Simulation summary

Crystal, Space group, Functional, VB1–VB2 splitting [eV]
Nd4Re2O11, P42/n, r2SCAN, 0.00
Na2OsO4, P-62m, r2SCAN, 0.00
Na2MgZnBi2, Ibam, r2SCAN+rVV10, 0.00
RbHgAsCl6, P312, r2SCAN+rVV10, 0.34
Ho2SiAt2, R-3m, r2SCAN+rVV10, 0.00
RaPb4S5, Immm, r2SCAN+rVV10, 0.45
CsRbAsP2, Fmmm, r2SCAN+rVV10, 0.90
(NH4)2Pd(C2O4)2·2H2O, P21/c, r2SCAN+rVV10, 0.00
magnesium hydride, Pnma, r2SCAN, 0.36
K2Ag2TiS4, P42/mcm, r2SCAN+rVV10, 0.04
Fr2Se3, Cmc21, r2SCAN+rVV10, 0.00
C2H6N4S, C2/c, r2SCAN+rVV10, 0.00